r2SCAN+U predicts that CsNaNpI6 [P-31c] has an EFG Vzz (Cs) of -3.26 ×10²¹ V/m², a η of the EFG at Cs of 0.00, a magnitude of CQ(Cs) of 0.270 MHz, a highest ν_NQR(Cs) of 0.058 MHz, an EFG Vzz (Na) of 0.064 ×10²¹ V/m² and a η of the EFG at Na of 0.00.
r2SCAN+rVV10 and r2SCAN predicts that β-bismuth monoiodide [C2/m] has a wavenumber ν̃ of the most intense IR line of 66 cm-1, an integrated intensity of the strongest infrared absorption band of 138 km/mol, a total IR intensity of 191 km/mol and a wavenumber of the highest-lying longitudinal polar phonon of 136 cm-1.
DFT-r2SCAN gives Y₃MgRh₄ [R3̄m] an ε′(633 nm) of -6.2 and an ε2 at 633 nm of 12.
DFT-r2SCAN predicts that a neutral phosphorus monovacancy in wurtzite gallium phosphide (P-rich) has an E_f (unrelaxed) of 4.18 eV.
DFT-r2SCAN predicts that Ag2CuSiSe4 [I-4] has a CIE L* of 48, a colour parameter a* of -3, a CIELAB b* of -12 and a CIELAB chroma of 12.
DFT-PBEsol predicts that La2TaNb3Ru6 [I4mm] has a formation energy per atom of -0.22 eV/atom.
revPBE+D3 gives BaHo2CuO5 [Pnma] (remark: 4f moments left out) a site-resolved spin magnetic moment of Cu of 0.55 Bohr magnetons.
DFT-r2SCAN predicts that SrYO2 [Pca21] (remark: the magnetic order is undecided) has a max. atomic moment of 0.01 Bohr magnetons, a magnetization of 0.01 T and a magnitude of the spin polarisation P at the Fermi energy of 13 %.
DFT-r2SCAN gives RbCu₄S₃ [P4/mmm] an ε′(633 nm) of 5.1 and an ε2 at 633 nm of 0.84.
DFT-r2SCAN gives a configurationally random alloy of Ta₀.₂₆₇Fe₀.₇₃₃B [Cmcm] a mean separation between nearest-neighbor iron and boron atoms of 2.25 angstrom and a mean separation between nearest-neighbor tantalum and boron atoms of 2.32 angstrom.
DFT-r2SCAN gives TiP-type hafnium phosphide [P6₃/mmc] a closest Hf–P contact distance of 2.56 angstrom.
DFT-HSE06 predicts that Fe₂Sn(PO₄)₃ [R3̄c] has a theoretical VBM–CBM gap of 1.18 eV.
DFT-r2SCAN gives alpha-iron tetraphosphide (at 600 K) a frequency ω at which the normalized cumulative κL of 100 nm grains reaches 50% of 150 cm-1 and a frequency ω at which the normalized cumulative κL of 100 nm grains reaches 90% of 260 cm-1.
DFT-r2SCAN gives Ta3Nb2V [C2/m] a free-carrier plasma frequency of 4.35 eV, an RMS Fermi velocity of 3.37 ×10⁵ m/s, a figure of merit ρ0λ of 9.58 ×10⁻¹⁶ Ω m², a smallest principal plasma frequency of 3.30 eV, an ωp,max of 5.80 eV and a ρλ product along the best axis of 5.40 ×10⁻¹⁶ Ω m².
DFT-PBEsol predicts that Sr₄Bi₂O [I4/mmm] has an average volume per atom of 30.8 A^3/atom.
r2SCAN+SOC gives V3CoNi4 [I4/mmm] a net spin magnetization of 0.30 T.